Computed values

r2SCAN+rVV10 gives lanthanum ruthenium antimonide (LaRuSb₂) (P4/nmm) a mean atomic volume of 25.0 A^3/atom.

DFT-r2SCAN gives In₄Al₂PSb₅ (P3m1) (using the In₄Al₂PAs₅ cell parameters) a mean nearest-neighbour (NN) spacing of 2.523 Å and an avg. NN distance at the Sb site (4 neighbors) of 2.598 Å.